First-principles data

PET-OMAD-S (machine-learned potential) predicts that Cu4P3S4 (P-1) has a volume of the unit cell of 389.9 Å³ and a number of formula units Z of 2.

PBE0 gives B2O6S (I-42d) a volume of the unit cell (Z = 4) of 359.3 Å³.

r²SCAN+D4 gives Mo2SSe3 (P3m1) a volume of the unit cell of 120.5 Å³ and a number of formula units Z of 1.

r2SCAN gives Ca3N6Pu2Sr (C2/m) a volume of the unit cell of 371.3 Å³ and a number of atoms in the cell of 24.

r2SCAN predicts that BiV2W3 (I4/mmm) has a volume of the unit cell of 431.5 Å³ and a number of atoms in the cell of 24.

r2SCAN predicts that AuGa4Y5 (P4/mmm) has a volume of the unit cell of 228.0 Å³, a number of formula units Z of 1 and a volume per atom of 22.80 Å³.

r2SCAN predicts that MoO5Po (P-1) has a volume of the unit cell of 191.5 Å³ and a number of formula units Z of 2.

PET-OMAD-S (machine-learned potential) predicts that Al2Bi3In2P (P-4m2) has a volume of the unit cell (8 atoms) of 252.1 Å³.

r²SCAN+rVV10 predicts that In2SnTe4Th (P2/m) has a volume of the unit cell of 278.3 Å³ and a number of atoms in the cell of 8.

r²SCAN+rVV10 predicts that MgPSe2S (C2/m) has a volume of the unit cell of 459.4 Å³ and a number of formula units Z of 4.

PBEsol gives InGa3P4 (R3m) a volume of the unit cell (hexagonal axes) of 512.7 Å³ and a number of formula units Z of 3.

PBEsol predicts that CNTi2 (P4/mmm) has a volume of the unit cell of 38.28 Å³ and a number of formula units Z of 1.

OFR2 predicts that Er2CdS4 (Fd-3m) has a volume of the unit cell of 1357 Å³ and a number of formula units Z of 8.

r²SCAN+D3(BJ) predicts that MgSnSeO6 (P312) has a volume of the unit cell (Z = 1) of 98.11 Å³.

PBEsol gives MoTi3 (Immm) a volume of the unit cell (8 atoms) of 128.9 Å³.

r2SCAN predicts that WC-type NNb has a volume of the unit cell (Z = 1) of 21.72 Å³.

r2SCAN predicts that Cr10W (C2/m) has a volume of the unit cell of 259.5 Å³, a number of formula units Z of 2 and a volume per atom of 11.80 Å³.

PBEsol gives CSi7Sn2 (R3m) a volume of the unit cell (hexagonal axes, 30 atoms) of 612.2 Å³.

PBEsol gives CuRh (I41/amd) a volume of the unit cell of 100.4 Å³ and a number of atoms in the cell of 8.

r²SCAN+U+rVV10 predicts that AsFO4V (Pmmn) has a volume of the unit cell of 371.6 Å³ and a number of atoms in the cell of 28.

PBEsol predicts that BiInO4 (P2/c) has a volume of the unit cell (12 atoms) of 157.1 Å³.

r2SCAN gives Ca5Te4Se (C2/m) a volume of the unit cell of 625.8 Å³, a number of atoms in the cell of 20 and a volume per atom of 31.29 Å³.

PET-OMat-S (machine-learned potential) predicts that Cu5TeY (P4/mmm) has a volume of the unit cell of 124.7 Å³ and a number of formula units Z of 1.

LDA gives Ge2STe (Cm) a volume of the unit cell of 179.8 Å³, a number of formula units Z of 2 and a volume per atom of 22.47 Å³.

PBEsol gives Ba2GeSi3Sr2Zn4 (I4mm) a volume of the unit cell of 569.5 Å³, a number of formula units Z of 2 and a volume per atom of 23.73 Å³.

rSCAN gives IrRh (P-3m1) a volume of the unit cell (Z = 2) of 56.34 Å³.

EAM (force field) predicts that Al4PtNi (P2/m) (remark: doubtful: it relaxed to a cell whose proportions differ from the given one's by over 8%) has a volume of the unit cell of 88.95 Å³ and a number of formula units Z of 1.

optB88-vdW predicts that Hf2LaNaO6 (P4/mmm) has a volume of the unit cell of 137.2 Å³ and a number of atoms in the cell of 10.

PBEsol gives AlCu2Ni (Pmm2) a volume of the unit cell of 46.48 Å³ and a number of formula units Z of 1.

MS-PBEl predicts that Ga2LaZr2 (I4/mmm) has a volume of the unit cell of 235.5 Å³, a number of atoms in the cell of 10 and a volume per atom of 23.55 Å³.

MACE-MPA-0 (machine-learned potential) predicts that Al2PSb (R3m) has a volume of the unit cell (hexagonal axes, 12 atoms) of 296.6 Å³.

revTPSS predicts that Li2RhIn (F-43m) has a volume of the unit cell of 241.6 Å³, a number of formula units Z of 4 and a volume per atom of 15.10 Å³.